Calculated properties

| formula | space group | functional | closest Ge–S contact distance [angstrom] | nearest-neighbour spacing d(As–As) [angstrom] |
|---|---|---|---|---|
| As1 Ge2 S2 | C2/m | r2SCAN+rVV10 | 2.31 | 2.42 |